DFT results

Calculations on double perovskite Ba2ScNbO6 with DD-r2SCANH with spin-orbit coupling yield a DD-r2SCANH minimum direct gap minus fundamental gap of 0.00 eV.
With DD-r2SCANH with spin-orbit coupling, we obtain for YSbSe3 in P21/m a DD-r2SCANH minimum direct gap minus fundamental gap of 0.41 eV.
With DD-r2SCANH with spin-orbit coupling, we obtain for SrAs2O6 in #162 a DD-r2SCANH minimum direct gap minus fundamental gap of 0.26 eV.